Computed values

CaSm3N (Pm-3m) by PBEsol with Hubbard-I f levels => computed E_g in the Hubbard-I limit (zero or 4f-level-limited) 0.0 eV
TmMg5Tl3 (Amm2) by PBEsol with Hubbard-I f levels => computed E_g in the Hubbard-I limit (zero or 4f-level-limited) 0.0 eV